Computed values

monoclinic ThK2Cs3P3 [C2/m, monoclinic] was studied in r²SCAN, where its magnetic moment equals 0.00 μB/formula unit.
Within r²SCAN, Ba5Ga6 [P63/mcm] is found to have a magnetic moment of 2.0 μB/formula unit.
tetragonal Fe4PdCo2 [I4mm, tetragonal] was studied in HSE06 (remark: another spin order may be lower), where its magnetic moment equals 16.08 μB/formula unit.
Within BEEF-vdW, VAg2 [Cmcm] is found to have a magnetic moment of 0.00 μB/formula unit.
Within vdW-DF-C09, tetragonal RuK2Cl4Br2 [I4/mmm, tetragonal] (remark: another spin order may be lower) is found to have a magnetic moment of 2.00 μB/formula unit.
hexagonal Fe2PBi [P-6m2, hexagonal] was studied in LAK (remark: another spin order may be lower), where its magnetic moment equals 4.70 μB/formula unit.
Y2VSbO7 [Imma] was studied in r2SCAN+U (remark: the magnetic order is undecided), where its magnetic moment equals 2.00 μB/formula unit.
rhombohedral GaNi4Mn2Ge [R-3m, rhombohedral] was studied in r²SCAN, where its magnetic moment equals 9.00 μB/formula unit.
Ba5Sr2Ta3O15 [I4] was studied in r²SCAN, where its magnetic moment equals 1.0 μB/formula unit.
Ba2Co4Cu2As5 [I4/mmm] was studied in PBE, where its magnetic moment equals 0.00 μB/formula unit.
Within r²SCAN, trigonal HfPrSbO6 [P312, trigonal] (remark: 4f moments left out) is found to have a magnetic moment of 0.00 μB/formula unit.
tetragonal FeKBr4 [I4_1/a, tetragonal] was studied in r2SCAN+rVV10, where its magnetic moment equals 0.00 μB/formula unit.